DFT results

r2SCAN meta-GGA gives MnCu6Al in P-6m2, no. 187 a calculated energy gap of 0.00 eV.
DD-RSH-CAM+SOC predicts that Ca2C3 in Pnnm, no. 58 has a calculated energy gap of 2.68 eV.
HSE06 hybrid DFT predicts that Ba2Y2O5 in C2/m, no. 12 has a calculated energy gap of 4.35 eV.
DFT (PBEsol) predicts that TaWSiC3 in Cm, no. 8 has a calculated energy gap of 0.00 eV.